Computed values

Within r²SCAN, TiAc₂P₂N₆ in R-3m is found to have a P-site Vzz of -1.80 ×10²¹ V/m², a P quadrupolar asymmetry parameter ηQ of 0.00, a N-site Vzz of 1.92 ×10²¹ V/m², a N quadrupolar asymmetry parameter ηQ of 0.64, a magnitude of the N quadrupole coupling constant of 0.947 MHz and a highest-frequency N NQR line of 0.861 MHz.